Calculations on La2Au3In5 (Cmc2_1) with r2SCAN yield a Bader volume averaged over La sites of 23.1 Å3, a Bader volume averaged over Au sites of 27.1 Å3 and a Bader volume averaged over In sites of 22.5 Å3.